Calculated properties

When monoclinic Ba2Mg2Sb3 (space group C2/m, no. 12) is calculated with HSE06 + SOC, the intrinsic thermopower at 600 K with a scattering rate proportional to the density of states is 73 μV/K and the intrinsic thermopower at 900 K with a scattering rate proportional to the density of states is 95 μV/K.
We ran r²SCAN+U on orthorhombic BaSr2FeO5 (space group Immm, no. 71) and found that its B/G is 2.69, its longitudinal wave velocity is 5.39 km/s, its transverse elastic wave velocity v_t is 2.69 km/s, its average speed of sound is 3.01 km/s, its Θ_D is 365 K and its minimum lattice contribution to the thermal conductivity is 0.99 W/m-K.